Calculated properties

## stannite-type Cu2HgS4Sn, Au_Hg center, 1 in every 4 substituted
DFT (PBEsol) results
energy of substitution: 0.61 eV

## LaAuS2 [Pnnm], Cl substituting for S, 1 in 16
r²SCAN+D4+SOC results
remark: doubtful: it includes the strain energy of another functional's geometry
energy of substitution: 0.79 eV

## MoNTa [No. 129], Cd_Ta center, 1 in every 8 substituted
DFT (r2SCAN) results
energy of substitution: 3.54 eV

## IrNb4Pd3Si4 [No. 6], Al_Si center (site 4 of 4), 1 in every 8 substituted
hybrid DFT (HSE06) results
energy of substitution: 0.68 eV